Sc3YO6 [P2_1/m, No. 11], mobile electrons | r²SCAN + SOC | S at carrier concentration 1e+18 cm⁻³ and T = 600 K: -595 uV/K | S at carrier concentration 1e+19 cm⁻³ and T = 600 K: -398 uV/K | S at carrier concentration 1e+20 cm⁻³ and T = 600 K: -207 uV/K | S at carrier concentration 1e+21 cm⁻³ and T = 600 K: -49 uV/K
Sn2BaIF5 [Pmma, No. 51], positive charge carriers (holes) | HSE06 + SOC | S at carrier concentration 1e+18 cm⁻³ and T = 600 K: 586 uV/K | S at carrier concentration 1e+19 cm⁻³ and T = 600 K: 387 uV/K | S at carrier concentration 1e+20 cm⁻³ and T = 600 K: 192 uV/K | S at carrier concentration 1e+21 cm⁻³ and T = 600 K: 40 uV/K
In2Ag2Te3S [C2, No. 5], mobile electrons | HSE06 + SOC | S at carrier concentration 1e+18 cm⁻³ and T = 600 K: -302 uV/K | S at carrier concentration 1e+19 cm⁻³ and T = 600 K: -133 uV/K | S at carrier concentration 1e+20 cm⁻³ and T = 600 K: -44 uV/K
Sn3SrTe4 [P4/mmm, No. 123], mobile electrons | r²SCAN + SOC (remark: The undoped crystal's own electrons and holes change the coefficient by 10 μV/K or more up to 10¹⁹ per cm³ at 600 K and up to 10¹⁹ at 900 K, and the second set's often at heavier doping and lower temperature too. Those values, of which some even have their sign reversed, hang on the gap, and on giving electrons and holes the same relaxation time. r2SCAN usually makes a gap too narrow. HSE06 gives these bands a gap of 0.29 eV) | S at carrier concentration 1e+18 cm⁻³ and T = 600 K: -22 uV/K | S at carrier concentration 1e+19 cm⁻³ and T = 600 K: -221 uV/K | S at carrier concentration 1e+20 cm⁻³ and T = 600 K: -148 uV/K | S at carrier concentration 1e+21 cm⁻³ and T = 600 K: -95 uV/K